r2SCAN+U run on CuMnO₂ (#12) finished: isochoric specific heat capacity (298 K) = 0.516 J/g·K
r2SCAN+rVV10 run on InGaTe₃ (#9) finished: G = 15.6 GPa, Young's modulus E = 39.4 GPa, transverse contraction ratio = 0.26, D_calc = 5.62 g/cm^3, bulk modulus B = 27.6 GPa, elastic anisotropy index Aᵁ = 1.3
r2SCAN+rVV10 run on AgMnP₂S₆ (#5) finished: Vzz(P) = 1.09 ×10²¹ V/m², P quadrupolar asymmetry parameter ηQ = 0.95
r²SCAN run on Ba₂AuSn (#123) finished: width of the photon-energy range with hyperbolic dispersion = 0.17 eV, average interband contribution to Im(ε) in the 800–2500 nm range = 18
r²SCAN run on Y₃Ir₂Zn₉ (#71) finished: reflectivity (450 nm) = 49 %, reflectivity (550 nm) = 58 %, reflectivity (633 nm) = 65 %, reflectivity (650 nm) = 66 %
r2SCAN+rVV10 run on amorphous Si33Ge32Te35 (remark: a learned potential made the glass) finished: material density = 4.62 g/cm^3
r2SCAN+rVV10 run on Mn3PtS8 (R-3m), at 600 K finished: median heat-carrier speed in the most thermally conductive direction = 2.4 km s⁻¹, median lifetime of heat-carrying phonons along the direction of highest thermal conductivity = 17 ps
r²SCAN run on A15 Cr3Rh (Pm-3n), +1% biaxial strain in the (001) plane finished: near-Fermi-level density of states (DOS, window half-width ≈ 0.2 eV) = 1.518 states/eV per atom, ΔE vs. the undeformed cell = 4.005 meV/atom, average of the two in-plane principal stresses (tension taken as positive) = 5.042 GPa
vdW-DF2 run on CIN (#160), 3 GPa finished: computed Eg (direct) = 3.965 eV
r2SCAN+rVV10 run on Rb2NbSCl5 (I4mm) finished: ΔHf = -1.9 eV per atom
HSE run on NiGaCr₄Se₈(111) surface (#216), outermost layer Cr, subsurface Ni, from the bulk band edges finished: surface electron affinity (EA) = 3.5 eV
r²SCAN run on ScAg2Al (P63/mmc) finished: per-atom electron population of the occupied Sc(3d) states = 1.8, occupied Sc 3d band centre relative to EF = -1.93 eV, per-atom electron population of the occupied Ag(4d) states = 9.7, occupied Ag 4d band centre relative to EF = -5.65 eV, per-atom electron population of the occupied Al(3p) states = 2.7, occupied Al 3p band centre relative to EF = -2.77 eV
r²SCAN run on MgZnO₂ (#156) finished: D_calc = 4.28 g/cm^3, energy above the convex hull of competing phases = 53 meV/atom, cohesive energy (E_coh) = 4.47 eV per atom
r²SCAN run on Pt8ReO4(PO4)(SO4)6 (P-4) finished: ΔHf = -1.1 eV per atom
r²SCAN run on BaCuF₅ (#12) finished: Pugh's ductility index (B/G) = 1.76, longitudinal wave speed cL = 4.46 km s⁻¹, vt = 2.53 km s⁻¹, average sound velocity = 2.82 km s⁻¹, TD = 352 K, minimum lattice thermal conductivity κ_min = 0.93 W/m-K
r2SCAN+rVV10 run on K₂Ba₂O₃ (#12) finished: average volume of potassium atoms by Bader partitioning = 22.0 Å3, average volume of barium atoms by Bader partitioning = 28.7 Å3, average volume of oxygen atoms by Bader partitioning = 19.6 Å3